DFT results

| formula | method | remark | phonon entropy at 300 K [k_B per atom] | zero-point energy (ZPE) [meV/atom] |
|---|---|---|---|---|
| amorphous Ga43Sn26In25W6 oxide | r2SCAN+rVV10 | a learned potential made the glass | 2.44 | 68.5 |
| amorphous Si64C20H8N8 at 2.580 g/cm³ | r2SCAN+rVV10 | a learned potential made the glass | 1.65 | 95.5 |
| amorphous C0.46H0.32Si0.22 (2.333 g/cc) | r2SCAN+rVV10 | a learned potential made the glass | 0.824 | 179 |
| amorphous Al0.47Y0.26Si0.14B0.13O0.92N0.43 | r2SCAN+rVV10 | a learned potential made the glass | 1.78 | 91.3 |
| amorphous Zr60Ta34Si6 | r²SCAN | a learned potential made the glass | 4.73 | 25.5 |
| amorphous Zr67W28Ir5 | r²SCAN | a learned potential made the glass; some cells are partly ordered | 4.75 | 24.4 |
| amorphous Co82B13Fe5 | r²SCAN | a learned potential made the glass | 3.24 | 44.0 |
| amorphous Na2O-doped SiO2 (8.7 mol% Na2O) | r2SCAN+rVV10 | a learned potential made the glass | 1.85 | 99.4 |
| amorphous HfO2-ZrO2-Al2O3-SiO2 (17.9 mol% ZrO2, 5.3 mol% Al2O3 and 5.3 mol% SiO2, balance HfO2) | r2SCAN+rVV10 | a learned potential made the glass | 2.29 | 71.6 |
| amorphous Al29Ti27Zr25La19 oxide | r2SCAN+rVV10 | a learned potential made the glass | 2.16 | 73.4 |
| amorphous Fe71B22C7 | r²SCAN | a learned potential made the glass | 2.81 | 53.8 |
| amorphous Ta62La38 oxide | r2SCAN+rVV10 | a learned potential made the glass | 2.66 | 65.5 |
| amorphous Ti38Nb29Si17Al16 oxide | r2SCAN+rVV10 | a learned potential made the glass | 2.03 | 81.2 |
| amorphous In0.71Ga0.23Sn0.06O1.53 | r2SCAN+rVV10 | a learned potential made the glass | 2.61 | 62.9 |
| amorphous Zr49Si35Hf16 oxide | r2SCAN+rVV10 | a learned potential made the glass | 2.08 | 80.8 |
| amorphous Cu43B30Ni16Zr11 | r²SCAN | a learned potential made the glass | 3.13 | 51.5 |